When SrZnAsI in R-3m is calculated with r²SCAN+rVV10 shifted to the HSE06 gap, the theoretical absorption onset energy minus bandgap is 0.75 eV, the direct absorption edge (α = 10 μm⁻¹) is 2.62 eV, the coefficient of direct absorption for 589 nm light is 4.7 per μm and the ideal PCE at 0.5 μm absorber thickness (direct transitions only) is 15.6 %.